## cubic Laves phase TmIr2, (111) slab, terminated by half a plane of Tm, with Ir beneath and, on the other side, terminated by half a plane of Tm, with 3 Ir beneath
r²SCAN results
average surface energy: 2.26 J/m2
average isotropic surface stress (positive = tensile): 2.6 N/m

## Ni5Pt (C2/m), (110) slab, Ni-terminated, with Ni, Ni and Pt beneath and, on the other side, Ni-terminated, with Ni and Pt beneath
r²SCAN results
average surface energy: 2.38 J/m2
average isotropic surface stress (positive = tensile): 1.3 N/m

## HfPdGa (P-62c), (0001) surface, ending in half a plane of Pd over 3 Ga and, on the other side, ending in half a plane of Pd over Hf3Pd
r²SCAN results
average surface energy: 2.07 J/m2
average isotropic surface stress (positive = tensile): 1.0 N/m

## TaNiB2 (Pnma), (100) slab, terminated by 2 Ni, with Ta beneath and, on the other side, Ta-terminated, with B beneath
r²SCAN results
average surface energy: 3.21 J/m2
average isotropic surface stress (positive = tensile): 3.2 N/m

## Ca9Sn3N2 (P-3m1), (10-10) slab, terminated by 2 Ca, with SnN beneath and, on the other side, CaSn-terminated, with 2 Ca beneath
r²SCAN results
average surface energy: 0.78 J/m2
average isotropic surface stress (positive = tensile): 0.0 N/m

## Nb4Co4Si7 (I4/mmm), (110) slab, terminated by half a plane of Si, with Si beneath and, on the other side, terminated by half a plane of Si, with 2 Si and Nb beneath
r²SCAN results
average surface energy: 2.41 J/m2
average isotropic surface stress (positive = tensile): 2.0 N/m

## Tm2Mn3Si5 (P4/mnc), (100) slab, Mn-terminated, with Mn and Tm beneath and, on the other side, terminated by 3 Si, with Tm beneath
r²SCAN results
average surface energy: 1.74 J/m2
average isotropic surface stress (positive = tensile): 0.4 N/m

## Zr6NiGa2 (P-62m), (0001) slab, Zr3Ga2-terminated, with Zr3Ni beneath and, on the other side, Zr3Ni-terminated, with Zr3Ga2 beneath
r²SCAN results
average surface energy: 1.81 J/m2
average isotropic surface stress (positive = tensile): 1.8 N/m

## Heusler Ni2MnSn, (100) slab, terminated by 2 Ni, with MnSn beneath and, on the other side, MnSn-terminated, with 2 Ni beneath
r²SCAN results
average surface energy: 1.81 J/m2
average isotropic surface stress (positive = tensile): 2.0 N/m

## CaZnGe (P-6m2), (10-11) surface, ending in half a plane of Zn over Ca and 2 Ge and, on the other side, ending in half a plane of Zn over Ca and ZnGe
r²SCAN results
average surface energy: 1.08 J/m2
average isotropic surface stress (positive = tensile): 0.2 N/m

## NdCoSi3 (I4mm), (101) slab, terminated by half a plane of Nd, with Si beneath
r²SCAN results
average surface energy: 1.46 J/m2
average isotropic surface stress (positive = tensile): 2.0 N/m

## La4Au3Ge (Pmm2), (010) surface, ending in La2AuGe over La2Au2 and, on the other side, ending in La2Au2 over La2AuGe
r²SCAN results
average surface energy: 0.94 J/m2
average isotropic surface stress (positive = tensile): 1.0 N/m

## stillwellite-type BaBPO5, (11-20) slab, terminated by 2 O, with BaP, 2 O and 2 B beneath and, on the other side, terminated by 2 O, with 2 O, Ba2P2, 2 O, B, O, 2 O and 2 O beneath
r²SCAN results
average surface energy: 0.65 J/m2
occupied surface-state energy relative to the VBM: 0.49 eV
energy of the lowest unoccupied surface state below the CBM: 0.77 eV
average isotropic surface stress (positive = tensile): 1.0 N/m

## ErCoGa5 (P4/mmm), (101) surface, ending in Er over Ga and, on the other side, ending in Ga over Ga and CoGa
r²SCAN results
average surface energy: 1.40 J/m2
average isotropic surface stress (positive = tensile): 1.9 N/m

## La2Mn3Cu9P7 (P-6), (11-20) slab, terminated by Mn (out of MnCu), with P beneath and, on the other side, terminated by Cu (out of MnCu), with Cu beneath
r²SCAN results
average surface energy: 1.19 J/m2
average isotropic surface stress (positive = tensile): 0.6 N/m

## Ba6Ge5N2 (Pmmn), (011) slab, Ge-terminated, with Ba (out of BaGe) and Ge beneath and, on the other side, Ba-terminated, with Ge (out of BaGe) and Ge beneath
r²SCAN results
average surface energy: 0.66 J/m2
average isotropic surface stress (positive = tensile): 0.5 N/m

## La8SnBi5 (I-4), (001) slab, terminated by half a plane of Sn, with 2 La beneath
r2SCAN+rVV10 results
average surface energy: 0.98 J/m2
average isotropic surface stress (positive = tensile): 0.3 N/m

## Ta6Zn7 (R-3m), (10-11) slab, terminated by half a plane of Ta, with 2 Zn beneath and, on the other side, terminated by half a plane of Ta, with Ta and Zn beneath
r²SCAN results
average surface energy: 2.43 J/m2
average isotropic surface stress (positive = tensile): 2.1 N/m

## Zr5Pt3 (P6_3/mcm), (0001) slab, Zr3Pt3-terminated, with 2 Zr beneath and, on the other side, terminated by 2 Zr, with Zr3Pt3 beneath
r²SCAN results
average surface energy: 1.66 J/m2
average isotropic surface stress (positive = tensile): 1.9 N/m

## Mg2CdZn2Te5 (I-4m2), (001) surface, ending in half a plane of Zn over Te and Mg and, on the other side, ending in half a plane of Zn over Te and Cd
r2SCAN+rVV10 results
average surface energy: 0.47 J/m2
average isotropic surface stress (positive = tensile): -0.2 N/m

## Ba3SrCa2Te6 (C2/m), (512) slab, terminated by BaSrTe2 (out of Ba3SrCa2Te6), with Ba2SrCaTe4 (out of Ba3SrCa2Te6) and Ba3SrCa2Te6 beneath and, on the other side, terminated by BaCaTe2 (out of Ba3SrCa2Te6), with Ba2Ca2Te4 (out of Ba3SrCa2Te6) and Ba3SrCa2Te6 beneath
r2SCAN+rVV10 results
average surface energy: 0.58 J/m2
average isotropic surface stress (positive = tensile): 0.4 N/m

## YAg2Zn3 (P6/mmm), (10-11) slab, YZn2-terminated, with Ag beneath and, on the other side, Ag-terminated, with Zn beneath
r²SCAN results
average surface energy: 1.26 J/m2
average isotropic surface stress (positive = tensile): 0.7 N/m

## BaMg2FeH8 (P-3m1), (0001) slab, H-terminated, with Ba beneath and, on the other side, terminated by 3 H, with Mg beneath
r²SCAN results
average surface energy: 0.58 J/m2
average isotropic surface stress (positive = tensile): 0.8 N/m

## BaSrGa2Si2 (P-3m1), (0001) surface, ending in Ga over Si and, on the other side, ending in Ba over Ga
r²SCAN results
average surface energy: 0.88 J/m2
average isotropic surface stress (positive = tensile): 0.6 N/m

## Ca2Fe7O11 (C2/m), (11-1) surface, ending in CaFeO2 over O and, on the other side, ending in O over FeO
r²SCAN results
average surface energy: 1.25 J/m2
average isotropic surface stress (positive = tensile): 0.0 N/m

## Mn23C6 (Fm-3m), (110) slab, terminated by 5 Mn, with 2 C beneath and, on the other side, Mn9C2-terminated, with 5 Mn and C beneath
r²SCAN results
average surface energy: 1.92 J/m2
average isotropic surface stress (positive = tensile): 0.7 N/m

## Mg2NiIr5B2 (P4/mbm), (310) surface, ending in Ni2Ir2B2 over Mg and, on the other side, ending in Mg over Mg and B
r²SCAN results
average surface energy: 2.35 J/m2
average isotropic surface stress (positive = tensile): 1.7 N/m

## Fe6GaSi (P4/mmm), (100) slab, Fe3Si-terminated, with Fe3Ga beneath and, on the other side, Fe3Ga-terminated, with Fe3Si beneath
r²SCAN results
average surface energy: 1.97 J/m2
average isotropic surface stress (positive = tensile): 2.0 N/m

## TbZnSn (P6_3/mmc), (0001) slab, Tb-terminated, with Zn beneath and, on the other side, Zn-terminated, with Sn beneath
r²SCAN results
average surface energy: 1.41 J/m2
average isotropic surface stress (positive = tensile): -0.4 N/m

## MnCoAl2 (P4/mmm), (100) slab, MnCo-terminated, with 2 Al beneath and, on the other side, terminated by 2 Al, with MnCo beneath
r²SCAN results
average surface energy: 2.30 J/m2
average isotropic surface stress (positive = tensile): 1.5 N/m

## LaRhSi2 (Cmcm), (010) slab, terminated by half a plane of La, with Rh beneath and, on the other side, terminated by half a plane of La, with Si beneath
r²SCAN results
average surface energy: 1.66 J/m2
average isotropic surface stress (positive = tensile): 2.3 N/m

## TaW2Mo (Immm), (011) slab, Ta-terminated, with W beneath and, on the other side, W-terminated, with Mo beneath
r²SCAN results
average surface energy: 3.78 J/m2
average isotropic surface stress (positive = tensile): 3.4 N/m